Computed values

| crystal | symmetry | method | remark | result |
|---|---|---|---|---|
| NaRuO3 | R-3 | DFT-r2SCAN | - | mean atomic volume 12.3 A^3/atom |
| TiIn | P4/mmm | DFT-r2SCAN | - | principal EFG component V_zz at the Ti site -3.26 ×10²¹ V/m²; titanium electric field gradient (EFG) asymmetry parameter 0.32; magnitude of e²qQ/h at the Ti site 19.4 MHz; maximum titanium nuclear quadrupole resonance (NQR) frequency 4.12 MHz; principal EFG component V_zz at the In site -13.0 ×10²¹ V/m²; indium electric field gradient (EFG) asymmetry parameter 0.20 |
| mawbyite (PbFe2As2O10H2) | - | DFT-HSE06 | - | largest absolute integrated magnetization in any Fe atomic sphere 4.04 μ_B |
| InAsS | P2_1/m | r²SCAN+SOC | The undoped crystal's own electrons and holes change the coefficient by 10 μV/K or more up to 10²⁰ per cm³ at 300 K, up to 10²⁰ at 600 K and up to 10²⁰ at 900 K, and the second set's often at heavier doping and lower temperature too. Those values, of which some even have their sign reversed, hang on the overlap, and on giving electrons and holes the same relaxation time. r2SCAN can close a real gap. HSE06 gives these bands no gap | σ/τ in the direction of maximum conductivity at zero doping and T = 600 K 56 ×10¹⁸ per Ω m s; σ/τ in the direction of maximum conductivity at zero doping and T = 900 K 64 ×10¹⁸ per Ω m s; second-largest eigenvalue of the σ/τ tensor at zero doping and 300 K 17 ×10¹⁸ per Ω m s; second-largest eigenvalue of the σ/τ tensor at zero doping and 600 K 23 ×10¹⁸ per Ω m s; second-largest eigenvalue of the σ/τ tensor at zero doping and 900 K 30 ×10¹⁸ per Ω m s |